Calculated properties

- HfZr2TaS8 [P2]: PBE+D3(BJ) unit cell volume 249.1 Å³, number of formula units Z 1, volume per atom 20.76 Å³